Computed values

[DFT-r2SCAN] hexagonal TiNbIn (space group #194): bulk resistivity times mean free path along the axis where the product is largest = 28.2 ×10⁻¹⁶ Ω m²